Ba3LaTiV3O12 (R-3m) by r2SCAN meta-GGA -> volume of the conventional unit cell (hexagonal axes, Z = 3) 736.2 Å³
NbB4 (P63/mmc) by PET-OMAD-S (machine-learned potential) -> volume of the conventional unit cell 86.25 Å³, number of formula units Z 2, volume per atom 8.625 Å³
MgCo6P4 (P-6m2) by r2SCAN meta-GGA -> unit cell volume (11 atoms) 122.1 Å³
RuVO4 (Cmmm) by DFT (PBE) -> unit-cell volume 122.9 Å³, number of atoms in the cell 12
AgInSTe (I212121) by rev-vdW-DF2 -> conventional cell volume (16 atoms) 470.2 Å³
LiBBr4 (Cmcm) by rev-vdW-DF2 -> unit cell volume (Z = 4) 591.8 Å³
Ba5Ta4S15 (C2/c) by HSEsol -> unit cell volume (96 atoms) 2276 Å³
Ba2TiSnO6 (P4mm) by DFT (PBE) -> cell volume V (Z = 1) 141.6 Å³